Q: What does r²SCAN give for monoclinic Au₄Ga₂Sn₅ (C2/m)?
A: The elastic constant C44 is 18.5 GPa, the elastic constant C55 is 20.8 GPa, the elastic constant C66 is 23.6 GPa, the elastic constant C15 is 2.7 GPa, the elastic constant C25 is -3.9 GPa and the elastic constant C35 is 2.6 GPa.